Calculated properties

We ran GGA-PBE on PbAgOF [No. 129] and found that its volume of the conventional unit cell (8 atoms) is 128.2 Å³.